SnTaNbO6 in Cm | PBEsol | unit cell volume: 259.4 Å³ | number of atoms in the cell: 18 | volume per atom: 14.41 Å³